Calculations on wurtzite BP with r2SCAN+rVV10 yield a conventional cell volume of 46.52 Å³, a number of atoms in the cell of 4 and a volume per atom of 11.63 Å³.

Calculations on Ni3SnSi2 (Cmc21, #36) with DFT (PBE) yield a volume of the unit cell (Z = 4) of 340.3 Å³.

With PET-OMat-S (machine-learned potential), we obtain for Zr2CrCN2 (P-3m1, #164) a unit cell volume (6 atoms) of 67.67 Å³.

With EDIP (force field), we obtain for 8H-SiC a cell volume V of 166.0 Å³ and a number of formula units Z of 8.

Calculations on Zn2Cd2S3Se (Pmm2, #25) with WC yield a unit cell volume of 180.4 Å³ and a number of formula units Z of 1.

With r2SCAN+SOC, we obtain for ZrW2 (P63/mmc) a conventional cell volume (Z = 4) of 222.4 Å³.

Calculations on CsNaCdSe2 (I-4m2, #119) with r2SCAN+rVV10 yield a volume of the conventional unit cell of 300.1 Å³, a number of formula units Z of 2 and a volume per atom of 30.01 Å³.

With DFT (r2SCAN), we obtain for GaAl6Sb7 (I-4m2) a unit cell volume of 823.0 Å³ and a number of atoms in the cell of 28.

Calculations on SrCr2(SeO3)4 (P2/m, #10) with r2SCAN+U yield a unit cell volume (Z = 1) of 266.9 Å³.

Calculations on Co2FeO4 (R-3m) with DFT (r2SCAN) yield a volume of the unit cell (hexagonal axes, Z = 6) of 417.5 Å³.

With HISS, we obtain for V6IrCo (Pm-3, #200) a volume of the unit cell (8 atoms) of 100.7 Å³.

Calculations on RbMnVCl6 (P312, #149) with SevenNet-l3i5 (machine-learned potential) yield a unit-cell volume of 266.5 Å³, a number of atoms in the cell of 9 and a volume per atom of 29.61 Å³.

With DFT (r2SCAN), we obtain for NH4RbSO4 (Pnma, #62) a cell volume of 493.2 Å³ and a number of atoms in the cell of 44.

Calculations on Pb3La3TlGa2 (P3, #143) with DFT (PBE) yield a unit-cell volume (9 atoms) of 263.0 Å³.

With PET-OMAD-S+D3(BJ) (machine-learned potential), we obtain for RbKS (P42/mmc) a conventional cell volume of 200.6 Å³ and a number of atoms in the cell of 6.

With vdW-DF-cx, we obtain for YGe3 (Cmcm, #63) a cell volume (16 atoms) of 322.6 Å³.